DFT results

Y4Pt3Ag (Pm, #6) by r2SCAN => Y 4d PDOS per atom integrated over occupied states 2.0, occupied Y 4d band center relative to the Fermi level -2.49 eV, Pt 5d PDOS per atom integrated over occupied states 9.0, occupied Pt 5d band center relative to the Fermi level -3.41 eV, Ag 4d PDOS per atom integrated over occupied states 9.7, occupied Ag 4d band center relative to the Fermi level -5.64 eV
BaAl2TiO6 (C2/c) by r2SCAN => O 2p PDOS per atom integrated over occupied states 5.1, O 2p-band center vs. VBM (occupied states) -2.06 eV
Zn7Al (P-6m2, #187) by r2SCAN => Zn 3d PDOS per atom integrated over occupied states 10, occupied Zn 3d band center relative to the Fermi level -8.13 eV, Al 3p PDOS per atom integrated over occupied states 3.5, occupied Al 3p band center relative to the Fermi level -4.41 eV
Ba4Cu3Ga (Pmm2, #25) by r2SCAN => Ga 4p PDOS per atom integrated over occupied states 3.3, occupied Ga 4p band center relative to the Fermi level -1.25 eV
FeAu2CrS4 (P-3m1) by r2SCAN => S 3p PDOS per atom integrated over occupied states 4.6, S 3p-band center vs. VBM (occupied states) -3.94 eV
C8H10O3 (P21) by r2SCAN+rVV10 => C 2p PDOS per atom integrated over occupied states 2.7, C 2p-band center vs. VBM (occupied states) -4.96 eV, H 1s PDOS per atom integrated over occupied states 0.6, H 1s-band center vs. VBM (occupied states) -5.54 eV, O 2p PDOS per atom integrated over occupied states 4.7, O 2p-band center vs. VBM (occupied states) -3.81 eV
LaRhAsF (P4/nmm) by r2SCAN => La 5d PDOS per atom integrated over occupied states 1.6, occupied La 5d band center relative to the Fermi level -3.65 eV, La 4f PDOS per atom integrated over occupied states 0.2, occupied La 4f band center relative to the Fermi level -2.71 eV, Rh 4d PDOS per atom integrated over occupied states 8.2, occupied Rh 4d band center relative to the Fermi level -3.22 eV
C14H11Br2N3O2 (P-1, #2) by r2SCAN+rVV10 => C 2p PDOS per atom integrated over occupied states 2.7, C 2p-band center vs. VBM (occupied states) -5.19 eV, H 1s PDOS per atom integrated over occupied states 0.7, H 1s-band center vs. VBM (occupied states) -5.94 eV, O 2p PDOS per atom integrated over occupied states 4.3, O 2p-band center vs. VBM (occupied states) -4.72 eV
Ca2BiTaO6 (P2_1/m, #11) by r2SCAN => O 2p PDOS per atom integrated over occupied states 5.1, O 2p-band center vs. VBM (occupied states) -3.79 eV
TaNb14Sn (P4/mmm) by r2SCAN => Ta 5d PDOS per atom integrated over occupied states 3.9, occupied Ta 5d band center relative to the Fermi level -1.76 eV, Nb 4d PDOS per atom integrated over occupied states 4.2, occupied Nb 4d band center relative to the Fermi level -1.73 eV, Sn 5s PDOS per atom integrated over occupied states 1.2, occupied Sn 5s band center relative to the Fermi level -8.53 eV
LaZnAsSe (R-3m) by r2SCAN+rVV10 => La 5d PDOS per atom integrated over occupied states 1.9, La 4f PDOS per atom integrated over occupied states 0.2, La 4f-band center vs. VBM (occupied states) -1.18 eV, Zn 3d PDOS per atom integrated over occupied states 10, Zn 3d-band center vs. VBM (occupied states) -7.09 eV, As 4s PDOS per atom integrated over occupied states 1.7
LaYSc2S4 (P2/m, #10) by r2SCAN => S 3p PDOS per atom integrated over occupied states 4.7, occupied S 3p band center relative to the Fermi level -5.31 eV
Sr3Ag8 (Immm) by r2SCAN => Ag 4d PDOS per atom integrated over occupied states 9.9, occupied Ag 4d band center relative to the Fermi level -4.84 eV
Ca2LaPtO6 (P2_1/c, #14) by r2SCAN => O 2p PDOS per atom integrated over occupied states 5.0, occupied O 2p band center relative to the Fermi level -2.54 eV
Ca4Ru6O19 (I23, #197) by r2SCAN => Ru 4d PDOS per atom integrated over occupied states 5.6, Ru 4d-band center vs. VBM (occupied states) -4.42 eV, O 2p PDOS per atom integrated over occupied states 4.9, O 2p-band center vs. VBM (occupied states) -3.43 eV
(C6H8N4)Cl2 (C2/m, #12) by r2SCAN+rVV10 => Cl 3p PDOS per atom integrated over occupied states 5.7, Cl 3p-band center vs. VBM (occupied states) -1.00 eV
Pd8Al2Ge (Immm) by r2SCAN => Pd 4d PDOS per atom integrated over occupied states 9.3, occupied Pd 4d band center relative to the Fermi level -2.94 eV, Al 3p PDOS per atom integrated over occupied states 2.0, occupied Al 3p band center relative to the Fermi level -3.65 eV, Ge 4s PDOS per atom integrated over occupied states 1.4, occupied Ge 4s band center relative to the Fermi level -9.21 eV
AgInP2O7 (P2_1/c, #14) by r2SCAN => P 3p PDOS per atom integrated over occupied states 1.1, P 3p-band center vs. VBM (occupied states) -5.96 eV, O 2p PDOS per atom integrated over occupied states 5.0, O 2p-band center vs. VBM (occupied states) -3.61 eV
CoAuAl2 (P4/mmm, #123) by r2SCAN => Co 3d PDOS per atom integrated over occupied states 8.0, occupied Co 3d band center relative to the Fermi level -2.42 eV, Au 5d PDOS per atom integrated over occupied states 9.6, occupied Au 5d band center relative to the Fermi level -6.24 eV, Al 3p PDOS per atom integrated over occupied states 2.4, occupied Al 3p band center relative to the Fermi level -4.90 eV
Ca2LaMg2 (Cmcm, #63) by r2SCAN => La 5d PDOS per atom integrated over occupied states 2.9, occupied La 5d band center relative to the Fermi level -0.99 eV, La 4f PDOS per atom integrated over occupied states 0.1, occupied La 4f band center relative to the Fermi level -0.53 eV
NiRh4Ir2Pt2 (C2/m) by r2SCAN => Pt 5d PDOS per atom integrated over occupied states 8.8, occupied Pt 5d band center relative to the Fermi level -4.08 eV
Sr2MgAu3In4 (P-4m2, #115) by r2SCAN => Au 5d PDOS per atom integrated over occupied states 9.7, occupied Au 5d band center relative to the Fermi level -4.76 eV, In 5s PDOS per atom integrated over occupied states 1.4, occupied In 5s band center relative to the Fermi level -5.56 eV, In 5p PDOS per atom integrated over occupied states 2.6, occupied In 5p band center relative to the Fermi level -2.46 eV
MgAu14Ga (P4/mmm, #123) by r2SCAN => Au 5d PDOS per atom integrated over occupied states 9.8, occupied Au 5d band center relative to the Fermi level -4.51 eV, Ga 4s PDOS per atom integrated over occupied states 1.4, occupied Ga 4s band center relative to the Fermi level -6.73 eV, Ga 4p PDOS per atom integrated over occupied states 2.5, occupied Ga 4p band center relative to the Fermi level -4.36 eV
Sr2NiPd3As4 (P-4m2, #115) by r2SCAN => Ni 3d PDOS per atom integrated over occupied states 8.9, occupied Ni 3d band center relative to the Fermi level -1.53 eV, Pd 4d PDOS per atom integrated over occupied states 9.3, occupied Pd 4d band center relative to the Fermi level -3.54 eV, As 4s PDOS per atom integrated over occupied states 1.7, occupied As 4s band center relative to the Fermi level -11.32 eV
H-LaBO3 (P2_1/m, #11) by r2SCAN => O 2p PDOS per atom integrated over occupied states 4.8, O 2p-band center vs. VBM (occupied states) -2.52 eV
Zr8CoNi2 (I4/mmm, #139) by r2SCAN => Zr 4d PDOS per atom integrated over occupied states 3.1, occupied Zr 4d band center relative to the Fermi level -1.60 eV, Co 3d PDOS per atom integrated over occupied states 7.8, occupied Co 3d band center relative to the Fermi level -2.17 eV, Ni 3d PDOS per atom integrated over occupied states 8.8, occupied Ni 3d band center relative to the Fermi level -2.16 eV
BaCu2CrS4 (I222, #23) by r2SCAN => S 3p PDOS per atom integrated over occupied states 4.9, S 3p-band center vs. VBM (occupied states) -3.43 eV
Th9PaO20 (P-1) by r2SCAN => Pa 5f PDOS per atom integrated over occupied states 1.7, Pa 5f-band center vs. VBM (occupied states) -2.44 eV, O 2p PDOS per atom integrated over occupied states 4.7, O 2p-band center vs. VBM (occupied states) -5.46 eV
wakefieldite (CeVO4) by r2SCAN+U => Ce 5d PDOS per atom integrated over occupied states 1.1, Ce 5d-band center vs. VBM (occupied states) -5.29 eV, Ce 4f PDOS per atom integrated over occupied states 1.1, Ce 4f-band center vs. VBM (occupied states) -0.46 eV, V 3d PDOS per atom integrated over occupied states 2.9, V 3d-band center vs. VBM (occupied states) -5.67 eV
La12InSi5 (Immm, #71) by r2SCAN => La 5d PDOS per atom integrated over occupied states 2.2, occupied La 5d band center relative to the Fermi level -1.42 eV, La 4f PDOS per atom integrated over occupied states 0.1, occupied La 4f band center relative to the Fermi level -1.15 eV, In 5s PDOS per atom integrated over occupied states 1.2, occupied In 5s band center relative to the Fermi level -5.11 eV
Cu15Al4Sn (P4/mmm, #123) by r2SCAN => Sn 5p PDOS per atom integrated over occupied states 3.3, occupied Sn 5p band center relative to the Fermi level -4.25 eV
NbMn4Ni15 (P4/mmm) by r2SCAN => Nb 4d PDOS per atom integrated over occupied states 4.4, occupied Nb 4d band center relative to the Fermi level -3.63 eV, Mn 3d PDOS per atom integrated over occupied states 5.7, occupied Mn 3d band center relative to the Fermi level -2.60 eV, Ni 3d PDOS per atom integrated over occupied states 8.8, occupied Ni 3d band center relative to the Fermi level -2.19 eV